crystal  space group  method  result
ordered RbI₀.₂₅Cl₀.₇₅  I4/mmm, #139  r²SCAN  r2SCAN gap without SOC 4.95 eV
Pt₆Cu₂B  P6̄2m, #189  r²SCAN  modulus of rigidity (G) 45 GPa; Young's modulus E 127 GPa
CaAg₂La  Fm3̄m, #225  LDA (VWN)  electronic density of states near the Fermi level (within about 0.2 eV) 0.813 states/eV per atom; mean Fermi speed 4.031 10⁵ m/s
MoP₂  Pa3̄, #205  r²SCAN  crystallographic density Dx 4.809 g cm⁻³; average nearest-neighbor distance 2.298 Å; lattice parameter a 6.019 Å; minimum distance from Mo to any other atom 2.542 Å